Calculated properties

[LAK] chalcopyrite ZnSiP₂ (I4̄2d): total magnetic moment per formula unit = 0.00 μB
[HSE06] TaO(BO3) (Pmma): total magnetic moment per formula unit = 0.00 μB
[r2SCAN] Ho₂S₃O₁₂ (Pbcn) (remark: 4f moments left out): total magnetic moment per formula unit = 0.00 μB
[r²SCAN+U] CoBe₂CuO₄ (P6₃/mmc): total magnetic moment per formula unit = 0.00 μB
[r²SCANh] TiPoO₄ (Pc): total magnetic moment per formula unit = 0.00 μB
[r²SCAN+rVV10] Bi₄BaGeI₄ (P2/m): total magnetic moment per formula unit = 0.00 μB
[r2SCAN] Pt₅Rh₂B (P6̄m2): total magnetic moment per formula unit = 0.46 μB
[r²SCAN+U] V₁₂Si₅O₂₄ (C2): total magnetic moment per formula unit = 0.00 μB
[r²SCAN+U] Cu3NiF6 (C2/m): total magnetic moment per formula unit = 0.00 μB
[r2SCAN] NbLuSr₂O₆ (P2₁/c): total magnetic moment per formula unit = 0.00 μB
[r2SCAN] Sn₃Ga₄Ti₁₀ (Pmma) (remark: the magnetic order is undecided): total magnetic moment per formula unit = 0.00 μB
[r2SCAN] MgCoGa (Imma): total magnetic moment per formula unit = 1.38 μB
[r2SCAN] MnNa₃O₃ (P2₁/c): total magnetic moment per formula unit = 0.00 μB
[r2SCAN] YCaS₂ (R3̄m): total magnetic moment per formula unit = 0.00 μB
[r2SCAN] RuCuO₄ (Cmmm): total magnetic moment per formula unit = 0.00 μB
[PBEsol] VLuO₃ (Pm3̄m) (remark: doubtful; another spin order may be lower): total magnetic moment per formula unit = 0.52 μB
[r²SCAN+rVV10] ThGeI₆ (P3̄1c): total magnetic moment per formula unit = 0.00 μB
[r²SCAN+U] MoU₃Cs₂O₁₂ (R3̄m): total magnetic moment per formula unit = 2.00 μB
[r2SCAN] V₂CrTlO₈ (P2₁/m) (remark: another spin order may be lower): total magnetic moment per formula unit = 1.00 μB
[r2SCAN] BaPdSe₂O₆ (C2/c): total magnetic moment per formula unit = 0.00 μB
[r2SCAN] NbRhSr₂O₆ (P2₁/m): total magnetic moment per formula unit = 0.00 μB
[PBEsol] VPbH₈ (Amm2) (remark: not the ground state): total magnetic moment per formula unit = 2.74 μB
[r²SCAN+rVV10] Ca4As2S (I-42d): total magnetic moment per formula unit = 0.00 μB
[r2SCAN] AcPd2B (P6222): total magnetic moment per formula unit = 0.00 μB
[r²SCAN+U] BaNi₂As₂O₈ (R3̄): total magnetic moment per formula unit = 0.00 μB
[r²SCAN+rVV10] Tl3TiOBr5 (P1): total magnetic moment per formula unit = 0.00 μB
[PBE+U] VNaSiO₄ (Cmcm): total magnetic moment per formula unit = 0.00 μB
[r2SCAN] scheelite VLuO₄: total magnetic moment per formula unit = 0.00 μB
[r2SCAN] V₂AlNaO₇ (P2₁/c): total magnetic moment per formula unit = 0.00 μB
[r²SCAN+rVV10] PuAg₂Cs₃Cl₈ (C2/m): total magnetic moment per formula unit = 5.00 μB
[r2SCAN] KCr3Ir2S8 (C2/m) (remark: the magnetic order is undecided): total magnetic moment per formula unit = 3.00 μB
[r2SCAN] Sn₂Ba₄F (I4/mmm): total magnetic moment per formula unit = 0.00 μB